{"formula": "cadmium pyrotantalate (Cd2Ta2O7)", "sg": "Fd-3m", "xc": "the study of doping limits (r2SCAN, against HSE06's band edges)", "p-type doping limit above the valence-band top [eV]": 1.60, "n-type doping limit below the conduction-band bottom [eV]": -0.31}
{"formula": "silicon(IV) selenide (SiSe2)", "sg": "I-42d", "xc": "the study of doping limits (r2SCAN, against HSE06's band edges)", "p-type doping limit above the valence-band top [eV]": -0.40, "n-type doping limit below the conduction-band bottom [eV]": 0.18, "higher doping limit [eV]": 0.18}